Q: What does r²SCAN+rVV10 give for K2Cd3BH4 [P3]?
A: The atomic volume is 21.3 Å³ per atom.

Task: estimate the GW (G0W0 from r²SCAN) result for Rb2HgTe2 [Ibam].
Answer: computed Eg 2.61 eV

Task: estimate the r²SCAN+rVV10 result for CsKLi2Cl4 [I-4].
Answer: atomic volume 27.0 Å³ per atom

Q: What does r2SCAN give for Ca6GaSiN2 [P4/mmm]?
A: The bulk elastic modulus is 58 GPa.

Task: estimate the PBE result for B1 LiCl (external pressure of 6 GPa).
Answer: electron effective mass m* 0.42 m₀

Q: What does r2SCAN give for MnFeVTe3 [R3m]?
A: The atomic volume is 23.3 Å³ per atom.

Q: What does r²SCAN+D3(BJ) give for a 2D slab of ordered Sn0.75Ge0.25Se2 [P2/m] (1L nanosheet)?
A: The cleavage energy Ecl is 0.30 J m-2.

Task: estimate the r2SCAN result for TlAg3O3 [C2/m].
Answer: formation enthalpy -0.19 eV per atom

Task: estimate the r2SCAN result for BeO [I4/m].
Answer: net magnetic moment μ 0.00 μB per atom

Task: estimate the HSE06 result for B3 BeS (+1.6% strain applied along the [111] axis).
Answer: computed lowest direct bandgap 6.623 eV

Task: estimate the VASP (PBE+U) result for Hg in a 1000 nm thick Ga21In15N36 layer doped to 3 × 10¹⁶ cm⁻³.
Answer: voltage at open circuit 1.46 V

Task: estimate the r2SCAN result for Li2GeS3 [Cmc21] (temperature: 300).
Answer: four-phonon contribution to the total scattering rate of heat-carrying phonons at 300 K (BTE, r2SCAN) 16 % and phonon mean free path at 50% cumulative lattice thermal conductivity at 300 K (BTE, r2SCAN) 45.7 nm

Task: estimate the the RPA on formation and cohesion (on PBEsol's orbitals) result for KSnSb [P6_3mc] (remark: from white Sn).
Answer: ACFDT-RPA formation energy -0.41 eV per atom

Task: estimate the rSCAN result for the (110) surface of zinc-blende GaP [F-43m] (11.6 Å film) (remark: doubtful: it includes the strain energy of another functional's geometry).
Answer: surface energy σ 0.91 J m-2
In experiments on it, the surface energy is 0.94 J/m² ((110) face, fracture energy, fracture experiments).

Q: What does r²SCAN+rVV10 give for Hg2I2ClF [Cm]?
A: The atomic volume is 30.9 Å³ per atom.

Task: estimate the r2SCAN result for Ba2CrOsO6 [P-6m2].
Answer: crystallographic density Dx 7.56 g/cm3, formation energy with respect to competing phases 19 meV atom⁻¹ and crystal binding energy relative to isolated atoms 5.66 eV per atom